First-principles data

compound	symmetry	method	remark	result
Cs2U2O7	C2/m	r²SCAN	-	C46 -2.4 GPa
Fe2VAl	Fm-3m	r²SCAN	-	C11 459 GPa; C12 129 GPa; C44 163 GPa
Y3MgPt12	P4/mmm	r²SCAN	-	C11 266 GPa; C12 152 GPa; C13 153 GPa; C33 265 GPa; C44 90.3 GPa; C66 88.9 GPa
CsNp(SO4)2	P21/c	r²SCAN	-	C46 -0.4 GPa
MgMoO4	P2/c	r²SCAN	-	C46 -8.2 GPa
Ti5VFe4	P4/mmm	r²SCAN	-	C11 349 GPa; C12 76.2 GPa; C13 100 GPa; C33 341 GPa; C44 85.5 GPa; C66 78.6 GPa
NH4AlF4	P42/mbc	r2SCAN+rVV10	-	C11 120 GPa; C12 39.6 GPa; C13 31.4 GPa; C33 106 GPa; C44 22.9 GPa; C66 78.2 GPa
NiTeSe	Cm	r2SCAN+rVV10	elastically unstable	C44 -2.8 GPa; C55 3.9 GPa; C66 33.2 GPa; C15 -0.1 GPa; C25 6.3 GPa; C35 2.2 GPa
KTlGeSe2S	C2/m	r2SCAN+rVV10	-	C11 34.9 GPa; C12 3.3 GPa; C13 16.2 GPa; C22 51.7 GPa; C23 6.3 GPa; C33 45.6 GPa
Hg2SnS2Br2	P21/c	r2SCAN+rVV10	-	C46 1.1 GPa
BiCuSCl2	Cmcm	r²SCAN	-	C11 66.8 GPa; C12 31.8 GPa; C13 41.8 GPa; C22 45.1 GPa; C23 35.0 GPa; C33 136 GPa
Sc3Pd2Ga4	C2/m	r²SCAN	-	C44 56.8 GPa; C55 72.3 GPa; C66 61.1 GPa; C15 -14.5 GPa; C25 -22.5 GPa; C35 -11.6 GPa
LaScCu2	P4/mmm	r²SCAN	-	C11 100 GPa; C12 48.9 GPa; C13 57.6 GPa; C33 120 GPa; C44 22.8 GPa; C66 48.1 GPa
TiGa2Al	I-4m2	r²SCAN	-	C11 212 GPa; C12 100 GPa; C13 47.0 GPa; C33 227 GPa; C44 90.4 GPa; C66 132 GPa
Sc6Sb2As3Te	C2/m	r²SCAN	-	C46 -8.2 GPa
Mo2Pd3Pt4	C2/m	r²SCAN	-	C11 413 GPa; C12 216 GPa; C13 168 GPa; C22 368 GPa; C23 208 GPa; C33 383 GPa
TmCuPb	P63mc	r²SCAN	-	C11 155 GPa; C12 64.4 GPa; C13 41.0 GPa; C33 128 GPa; C44 62.1 GPa
NbNi4Pd	F-43m	r²SCAN	-	C11 371 GPa; C12 163 GPa; C44 122 GPa
NiAgZn4	C2/m	r²SCAN	-	C11 161 GPa; C12 99.3 GPa; C13 83.3 GPa; C22 146 GPa; C23 112 GPa; C33 152 GPa
Ca3InAs3	Pnma	r2SCAN+rVV10	-	C44 36.4 GPa; C55 33.8 GPa; C66 33.7 GPa
Rb2Cu2ZrTe4	C222	r2SCAN+rVV10	-	C44 15.0 GPa; C55 20.3 GPa; C66 15.3 GPa
Cs4PdP2S8	P-1	r2SCAN+rVV10	-	C45 0.5 GPa; C46 -0.2 GPa; C56 -1.7 GPa
MgTiZnIn	Pmmm	r²SCAN	-	C11 130 GPa; C12 60.8 GPa; C13 55.5 GPa; C22 147 GPa; C23 37.8 GPa; C33 135 GPa
Ca2ZnN	Cmcm	r²SCAN	-	C11 106 GPa; C12 25.5 GPa; C13 23.8 GPa; C22 55.9 GPa; C23 31.9 GPa; C33 119 GPa
Ti5NiSb3	P63/mcm	r²SCAN	-	C11 233 GPa; C12 94.7 GPa; C13 65.4 GPa; C33 249 GPa; C44 64.3 GPa
Ti2Ru	I4/mmm	r²SCAN	-	C11 348 GPa; C12 89.0 GPa; C13 104 GPa; C33 285 GPa; C44 80.7 GPa; C66 63.8 GPa
YScNi2	P4/mmm	r²SCAN	-	C11 163 GPa; C12 67.5 GPa; C13 69.5 GPa; C33 172 GPa; C44 36.2 GPa; C66 42.0 GPa
TaFe2	Fd-3m	r²SCAN	-	C11 304 GPa; C12 148 GPa; C44 121 GPa
Sc6RuPt5	Cmmm	r²SCAN	-	C11 224 GPa; C12 98.8 GPa; C13 138 GPa; C22 214 GPa; C23 140 GPa; C33 176 GPa
LaRhCu4	Cmmm	r²SCAN	-	C44 56.2 GPa; C55 40.9 GPa; C66 58.4 GPa
NiFe(PO4)2	R3	r2SCAN+U	-	C11 170 GPa; C12 64.9 GPa; C13 68.8 GPa; C33 187 GPa; C44 40.2 GPa; C14 0.8 GPa
Sc3As2Se	Immm	r²SCAN	-	C11 170 GPa; C12 32.0 GPa; C13 69.3 GPa; C22 211 GPa; C23 32.0 GPa; C33 167 GPa